Calculated properties

At the r²SCAN level, Fe–Ni–Co–B amorphous alloy (52 at.% Fe, 24 at.% Ni, 12 at.% Co and 12 at.% B) (remark: a learned potential made the glass; some cells are partly ordered) shows a mass density of 7.90 g/cm^3.

According to GGA-PBEsol, CaCeNb2O8 (C2) has a ρ of 5.54 g/cm^3.

According to r²SCAN+rVV10, AgGa5S8 (P-4) has a ρ of 4.02 g/cm^3, an E_compound − E_competing phases of 19 meV atom⁻¹ and a cohesive energy E_c of 3.81 eV/atom.

At the r²SCAN+rVV10 level, La38As31Te10 (C2/m) shows a ρ of 5.94 g/cm^3, an E_compound − E_competing phases of 37 meV atom⁻¹, a cohesive energy E_c of 5.37 eV/atom and an electronic density of states at the Fermi level N(E_F) of 0.08 per eV per atom.

At the GGA-PBEsol level, K2TeCl4I2 (I4/m) shows a ρ of 3.302 g/cm^3, an average nearest-neighbor distance of 2.784 Å, an a-axis length of 7.553 Å, a lattice constant c of 10.60 Å and an average distance from the K site to its 12 nearest neighbors of 3.808 Å.

At the r²SCAN+rVV10 level, a-Si-Zr-O-N (cation ratio Si:Zr = 83:17, N/(N+O) = 0.75) (remark: a learned potential made the glass) shows a mass density of 3.432 g/cm^3, an elastic modulus of 190.167 GPa, an average cation coordination of 4.337, an average bond length of 1.827 Å and an energy of formation from the elements of -1.577 eV/atom.

When BiAlO3 (perovskite, R3c) is measured, the density is 8.201 g/cm³ (from unit-cell volume). According to r²SCAN, BiAlO3 (Pcca) has a ρ of 7.07 g/cm^3, an E_compound − E_competing phases of 46 meV atom⁻¹ and a cohesive energy E_c of 5.15 eV/atom.

According to r²SCAN, SrMn2H6 (P6/mmm) has a ρ of 3.683 g/cm^3, an average nearest-neighbor distance of 1.864 Å, an a-axis length of 4.713 Å, a lattice constant c of 4.771 Å and an average distance from the H site to its 2 nearest neighbors of 1.763 Å.

According to r²SCAN, Hf2Co17 (R-3m) has a ρ of 9.96 g/cm^3, a cohesive energy E_c of 4.95 eV/atom and an electronic density of states at the Fermi level N(E_F) of 0.68 per eV per atom.

According to GGA-PBEsol, Pt3Ni2Cd (P4/mmm) has a ρ of 16.05 g/cm^3, an average nearest-neighbor distance of 2.619 Å, an a-axis length of 2.778 Å, a lattice constant c of 10.93 Å and an average distance from the Cd site to its 12 nearest neighbors of 2.838 Å.

At the r²SCAN level, FeTa amorphous alloy (atomic ratio Fe:Ta = 50:50) (remark: a learned potential made the glass) shows a mass density of 13.2 g/cm^3.

According to r²SCAN+rVV10, a-AlTiOx (Al:Ti = 62:38) (remark: a learned potential made the glass) has a mass density of 3.57 g/cm^3.

At the r²SCAN+rVV10 level, Ba2MnGaSe5 (Cmc21) shows a ρ of 5.34 g/cm^3.

At the r²SCAN level, NaLa2Ta3O11 (Pn-3) shows a ρ of 7.61 g/cm^3, an E_compound − E_competing phases of 104 meV atom⁻¹ and a cohesive energy E_c of 7.00 eV/atom.

As measured, MnGeO3 (orthopyroxene, Pbca) has a density of 4.777 g/cm³ (calculated from lattice constants, X-ray diffraction). At the r²SCAN level, MnGeO3 (C2/c) (spins antiparallel between neighbouring (001) planes) shows a ρ of 4.925 g/cm^3 and an average nearest-neighbor distance of 1.820 Å.

At the r²SCAN level, Mg4In2N (I4_1/amd) shows a ρ of 4.48 g/cm^3, an E_compound − E_competing phases of 16 meV atom⁻¹, a cohesive energy E_c of 2.75 eV/atom and an electronic density of states at the Fermi level N(E_F) of 0.13 per eV per atom.

At the r²SCAN level, La4Ni3Zn (Pmm2) shows a ρ of 6.90 g/cm^3, an E_compound − E_competing phases of 21 meV atom⁻¹, a cohesive energy E_c of 4.16 eV/atom and an electronic density of states at the Fermi level N(E_F) of 0.90 per eV per atom.

At the r²SCAN level, CsZnBiBr6 (P312) shows a ρ of 4.088 g/cm^3, an average nearest-neighbor distance of 2.776 Å, an a-axis length of 7.124 Å, a lattice constant c of 8.195 Å and an average distance from the Zn site to its 6 nearest neighbors of 2.638 Å.

According to r²SCAN+rVV10, a-SnInAlGaOx (Sn:In:Al:Ga = 29:28:25:18) (remark: a learned potential made the glass) has a mass density of 5.68 g/cm^3.

According to r²SCAN, GaAl2BN4 (Pc) has a ρ of 3.97 g/cm^3 and a cohesive energy E_c of 5.59 eV/atom.

According to r²SCAN, TiWC (Cm) has a ρ of 10.78 g/cm^3, an average nearest-neighbor distance of 2.096 Å, an a-axis length of 5.240 Å, a lattice constant b of 9.057 Å, a lattice constant c of 4.747 Å and a lattice parameter β (conventional cell) of 90.38 °.

At the r²SCAN level, Pd6GeSb2 (P-62m) shows a ρ of 10.52 g/cm^3, an E_compound − E_competing phases of 8 meV atom⁻¹, a cohesive energy E_c of 4.19 eV/atom and an electronic density of states at the Fermi level N(E_F) of 0.48 per eV per atom.

In the lab, Li2BeSiO4 (Pc) shows a density of 2.688 g/cm³ (liberite). At the r²SCAN+rVV10 level, Li2BeSiO4 (Pc) shows a ρ of 2.74 g/cm^3, an E_compound − E_competing phases of -37 meV atom⁻¹ and a cohesive energy E_c of 5.79 eV/atom.

At the r²SCAN+rVV10 level, BaCuSe2 (P2_1/c) shows a ρ of 6.00 g/cm^3, an E_compound − E_competing phases of 100 meV atom⁻¹ and a cohesive energy E_c of 4.16 eV/atom.